Crystal & Space group & Functional & Result \\
\hline
CuPd$_4$Mg$_3$ & R$\bar{3}$m & r2SCAN & ΔE$_{hull}$ 5 meV atom⁻¹; cohesion energy 3.77 eV/atom; density of states at the Fermi level 0.39 per eV per atom; γ$_{bare}$ 7.28 mJ/(mol K²); theoretical density 7.83 g/cm^3 \\
NbBaS$_3$ & Pm$\bar{3}$m & PBEsol+DMFT & electronic specific heat coefficient 4.015 mJ/(mol K²) \\